Computed values

- BaSrPdSi3 in No. 69: DFT-r2SCAN main component Vzz of the EFG tensor at Ba -7.33 ×10²¹ V/m², Ba quadrupolar asymmetry parameter ηQ 0.06, magnitude of the Ba quadrupole coupling constant 41.8 MHz, highest Ba NQR frequency 20.9 MHz, main component Vzz of the EFG tensor at Sr -3.88 ×10²¹ V/m², Sr quadrupolar asymmetry parameter ηQ 0.06
- Li2IrSi3 in No. 194: DFT-r2SCAN main component Vzz of the EFG tensor at Li 0.10 ×10²¹ V/m², Li quadrupolar asymmetry parameter ηQ 0.00, magnitude of the Li quadrupole coupling constant 0.094 MHz, highest Li NQR frequency 0.047 MHz, main component Vzz of the EFG tensor at Si -3.76 ×10²¹ V/m²
- Rb5ClF4 in No. 12: r²SCAN+rVV10 main component Vzz of the EFG tensor at Cl 1.13 ×10²¹ V/m², Cl quadrupolar asymmetry parameter ηQ 0.62, magnitude of the Cl quadrupole coupling constant 2.23 MHz, highest Cl NQR frequency 1.18 MHz
- Nb4SnC2S in No. 187: DFT-r2SCAN main component Vzz of the EFG tensor at Sn -27.0 ×10²¹ V/m², Sn quadrupolar asymmetry parameter ηQ 0.00, main component Vzz of the EFG tensor at C 0.40 ×10²¹ V/m², C quadrupolar asymmetry parameter ηQ 0.00, main component Vzz of the EFG tensor at S 3.05 ×10²¹ V/m², S quadrupolar asymmetry parameter ηQ 0.00
- Rb2AuH in No. 63: r²SCAN+rVV10 main component Vzz of the EFG tensor at H 0.071 ×10²¹ V/m², H quadrupolar asymmetry parameter ηQ 0.03, magnitude of the H quadrupole coupling constant 0.0049 MHz, highest H NQR frequency 0.0037 MHz
- K2Cr2PuS6 in No. 12: DFT-r2SCAN main component Vzz of the EFG tensor at K -2.75 ×10²¹ V/m², K quadrupolar asymmetry parameter ηQ 0.08, magnitude of the K quadrupole coupling constant 4.01 MHz, highest K NQR frequency 2.01 MHz, main component Vzz of the EFG tensor at Cr -0.41 ×10²¹ V/m², Cr quadrupolar asymmetry parameter ηQ 0.20
- Ca4Hg3Sb in No. 139: DFT-r2SCAN main component Vzz of the EFG tensor at Ca 0.17 ×10²¹ V/m², Ca quadrupolar asymmetry parameter ηQ 0.80, magnitude of the Ca quadrupole coupling constant 0.165 MHz, highest Ca NQR frequency 0.033 MHz, main component Vzz of the EFG tensor at Sb -4.32 ×10²¹ V/m², Sb quadrupolar asymmetry parameter ηQ 0.00
- Mg2TaNi3Sb3 in No. 9: DFT-r2SCAN main component Vzz of the EFG tensor at Ta -3.48 ×10²¹ V/m², Ta quadrupolar asymmetry parameter ηQ 0.60, magnitude of the Ta quadrupole coupling constant 267 MHz, highest Ta NQR frequency 55.0 MHz
- Mn2OF3 in Pnma: r²SCAN+U main component Vzz of the EFG tensor at O -9.37 ×10²¹ V/m², O quadrupolar asymmetry parameter ηQ 0.06, magnitude of the O quadrupole coupling constant 5.80 MHz, highest O NQR frequency 1.74 MHz
- Y3Ni2Cu4 in No. 12: DFT-r2SCAN main component Vzz of the EFG tensor at Ni 3.70 ×10²¹ V/m², Ni quadrupolar asymmetry parameter ηQ 0.28, magnitude of the Ni quadrupole coupling constant 14.5 MHz, highest Ni NQR frequency 7.33 MHz
- Ta3Ru4Ge in Pmmm: DFT-r2SCAN main component Vzz of the EFG tensor at Ge 2.42 ×10²¹ V/m², Ge quadrupolar asymmetry parameter ηQ 0.56, magnitude of the Ge quadrupole coupling constant 11.5 MHz, highest Ge NQR frequency 1.87 MHz
- NiFe5O8 in C2/m: r²SCAN+U main component Vzz of the EFG tensor at Ni 1.19 ×10²¹ V/m², Ni quadrupolar asymmetry parameter ηQ 0.09, magnitude of the Ni quadrupole coupling constant 4.65 MHz, highest Ni NQR frequency 2.33 MHz
- ZrTiCo2 in P4/mmm: DFT-r2SCAN main component Vzz of the EFG tensor at Zr -2.52 ×10²¹ V/m², Zr quadrupolar asymmetry parameter ηQ 0.00, magnitude of the Zr quadrupole coupling constant 10.7 MHz, highest Zr NQR frequency 3.22 MHz, main component Vzz of the EFG tensor at Ti 0.51 ×10²¹ V/m², Ti quadrupolar asymmetry parameter ηQ 0.00
- VFe2Rh in No. 123: DFT-r2SCAN main component Vzz of the EFG tensor at Rh -4.86 ×10²¹ V/m², Rh quadrupolar asymmetry parameter ηQ 0.00
- Sr2Cu3Ge in No. 69: DFT-r2SCAN main component Vzz of the EFG tensor at Ge 1.52 ×10²¹ V/m², Ge quadrupolar asymmetry parameter ηQ 0.25, magnitude of the Ge quadrupole coupling constant 7.18 MHz, highest Ge NQR frequency 1.19 MHz
- HfRuP in No. 189: DFT-r2SCAN main component Vzz of the EFG tensor at Hf -10.9 ×10²¹ V/m², Hf quadrupolar asymmetry parameter ηQ 0.53, magnitude of the Hf quadrupole coupling constant 889 MHz, highest Hf NQR frequency 185 MHz, main component Vzz of the EFG tensor at Ru -4.58 ×10²¹ V/m², Ru quadrupolar asymmetry parameter ηQ 0.60